Calculated properties

ordered In0.5Ga0.5Se0.75Te0.25, two-dimensional structure by hybrid DFT (HSE06) (remark: doubtful) → electron affinity χ 4.2 eV
calcium cyanate (space group R3c, no. 161) by DFT (r2SCAN) → ordinary refractive index 1.869, nc 1.563
Nb2V3Ru (space group R-3m) by DFT (r2SCAN) → number of electrons in occupied 4d states per Nb atom 4.2, occupied Nb 4d band centre relative to EF -2.14 eV, number of electrons in occupied 3d states per V atom 3.9, occupied V 3d band centre relative to EF -1.87 eV, number of electrons in occupied 4d states per Ru atom 7.2, occupied Ru 4d band centre relative to EF -3.44 eV
Rb3Ho3ThTe8 (space group R-3m, no. 166) by r²SCAN+rVV10 (remark: 4f levels left out) → hull distance 7 meV per atom, ρ 5.72 g/cm^3
WSb2O6 (space group Aea2, no. 41) by r²SCAN shifted to the HSE06 gap → static refractive index n(0) 2.31, high-frequency dielectric constant 5.34, optical constant n at 589 nm 2.43, long-wavelength birefringence 0.119, birefringence Δn at 589 nm 0.162, lowest photon energy with direct absorption coefficient α_dir ≥ 1 μm⁻¹ 3.36 eV [experiment: WSb2O6 (tungstibite, P21212): refractive index = 2.58 (single crystal, at 589 nm, greatest principal value)]
MnIrZn2 (space group I4/mmm, no. 139) by DFT-PBEsol → electrical resistivity at 300 K 10 μΩ-cm
Cu2PSe3 (space group Imm2, no. 44) by DFT (r2SCAN) → free-carrier plasma frequency 2.87 eV, root mean square (RMS) electron velocity on the Fermi surface 4.75 ×10⁵ m/s, ρ·λ 42.1 ×10⁻¹⁶ Ω m², minimum plasma frequency 0.91 eV, maximum Drude plasma frequency 4.80 eV, ρ × λ (best axis) 18.2 ×10⁻¹⁶ Ω m²
AcSi (space group Cmcm) by DFT (r2SCAN) → ρ 7.31 g/cm^3, ΔE vs. competing phases 7 meV per atom, E_coh 4.74 eV atom⁻¹, density of states at the Fermi energy 0.50 per eV per atom
Ag2HgGeSe4 (space group I-42m) by r²SCAN+rVV10 → real part of the dielectric function at 633 nm 7.9, imaginary part of the relative permittivity at 633 nm 5.9
ZrC2 (space group P6/mmm) by AM05 → average DOS within approximately ±0.2 eV of the Fermi level 0.286 states/eV per atom, average Fermi velocity 8.764 10⁵ m/s
dicesium disulfide (space group P4_12_12, no. 92) by r²SCAN+rVV10 shifted to the HSE06 gap → lowest photon energy with direct absorption coefficient α_dir ≥ 1 μm⁻¹ 3.30 eV, calculated absorption edge offset above Eg 0.14 eV, lowest photon energy with direct absorption coefficient α_dir ≥ 10 μm⁻¹ 4.17 eV, optical absorption coefficient for vertical transitions at a wavelength of 589 nm 0.00 per μm, limiting efficiency of a 0.5-micrometre-thick solar cell based on the direct absorption spectrum 2.3 %
Mo2SeS3 (space group P-6m2), S vacancy, site 2g at 0 0 0.31, in the growth that favours it most by r²SCAN+rVV10 with HSE06 band edges → midgap formation energy 1.78 eV
Ta2ZrN3 (space group Ima2, no. 46) by optB88-vdW → average DOS within approximately ±0.4 eV of the Fermi level 0.260 states/eV per atom
CoHfF6 (space group C2/m, no. 12) by hybrid DFT (HSE06) → calculated bandgap 5.2 eV
amorphous Sn61In39 oxide by r²SCAN+rVV10 (remark: a learned potential made the glass) → mass density 6.764 g/cm^3, Young modulus 122.100 GPa, average cation coordination 5.829, mean bond distance 2.102 Å, per-atom formation energy -1.772 eV atom⁻¹
α-GeTe (space group R3m), interstitial Pd, in the growth that favours it most by r²SCAN+rVV10 with HSE06 band edges (remark: further charges may be stable) → formation energy E_f of the defect with charge 0 for a Fermi level at the top of the valence band 1.42 eV